Simulation summary

r²SCAN run on titanium cobalt antimonide Ti5CoSb2 (I4/mcm) finished: conventional cell volume (32 atoms) = 553.9 Å³
r²SCAN run on gadolinium silicide GdSi2 (I41/amd) finished: unit cell volume (12 atoms) = 233.2 Å³
r2SCAN+D3(BJ)-ATM run on Zr2TiS3H3Cl3 (Cm) finished: cell volume V = 392.1 Å³, number of atoms in the cell = 24
GGA-PBEsol run on magnesium niobium oxide Mg3Nb2O8 (R-3m) finished: volume of the unit cell (hexagonal axes) = 465.6 Å³, number of formula units Z = 3
r²SCAN run on niobium boride Nb2B (I4/mcm) finished: cell volume = 164.9 Å³, number of atoms in the cell = 12
GGA-PBEsol run on ZnO (P42/mnm) finished: unit cell volume (Z = 4) = 98.57 Å³
HSE run on LaFCl2 (C2/c) finished: unit cell volume (16 atoms) = 388.0 Å³
HSE06+D3 run on C2N2O (Cmce) finished: cell volume V = 719.0 Å³, number of formula units Z = 8
WC run on SiS2 (P42/mnm) finished: volume of the conventional unit cell = 103.5 Å³, number of formula units Z = 2
optB86b-vdW run on VAu2 (P6/mmm) (remark: not the ground state; doubtful) finished: cell volume = 48.59 Å³, number of atoms in the cell = 3, volume per atom = 16.20 Å³
rSCAN run on GaBP2 (P-4m2) finished: unit cell volume = 63.27 Å³, number of atoms in the cell = 4, volume per atom = 15.82 Å³
r²SCAN run on aluminum phosphide AlP (I-43d) finished: cell volume = 475.7 Å³, number of formula units Z = 12
r²SCAN run on ordered Sc0.2Al0.8N (R3m) finished: unit cell volume (hexagonal axes) = 324.0 Å³, number of atoms in the cell = 30, volume per atom = 10.80 Å³
PET-MAD-S 1.6 (machine-learned potential) run on SrAgIn (P-62m) finished: unit-cell volume = 244.4 Å³, number of formula units Z = 3, volume per atom = 27.16 Å³
BEEF-vdW run on Mg-Au-Zn compound MgAuZn2 (I4/mmm) finished: cell volume V (Z = 2) = 135.2 Å³
GGA-PBEsol run on fluorite-type AuIn2 finished: volume of the unit cell (12 atoms) = 280.4 Å³